Calculated properties

Compound; Space group; Theory; Result
LaZn2; Imma; PET-MAD-S 1.6 (machine-learned potential); unit cell volume (Z = 4) 264.3 Å³
Hg2ZnTe3; Cc; r²SCAN+rVV10; "volume of the conventional unit cell (24 atoms) 775.2 Å³; volume per atom 32.30 Å³"
K₂Lu₃Zn₆Ge₄; P-3m1; r²SCAN; "unit-cell volume 331.6 Å³; number of formula units Z 1"
Ti2PtNiCu2Al2; P-4m2; SCAN; volume of the conventional unit cell (Z = 1) 106.6 Å³
Rb₂ZrCl₆; R-3; r²SCAN+D3(BJ)-ATM; "cell volume V (hexagonal axes) 775.4 Å³; number of formula units Z 3; volume per atom 28.72 Å³"
antifluorite Ca₂Ge; -; GGA-PBEsol; unit cell volume (Z = 4) 360.1 Å³
GeC; R-3m; OFR2; "cell volume (hexagonal axes) 148.1 Å³; number of atoms in the cell 12"
BaGe₇P₁₂; R-3; r²SCAN; "volume of the unit cell (hexagonal axes) 1311 Å³; number of atoms in the cell 60"
Zn₂V₃O₈; P6₃mc; r²SCAN+U; "conventional cell volume 274.0 Å³; number of atoms in the cell 26"
Hf₂VAu; I4/mmm; r²SCAN; "unit cell volume 302.2 Å³; number of atoms in the cell 16"
FePd₂; Pnma; r²SCAN; "unit cell volume 171.1 Å³; number of atoms in the cell 12"
HfZr3O8; Amm2; GGA-PBEsol; cell volume (24 atoms) 264.5 Å³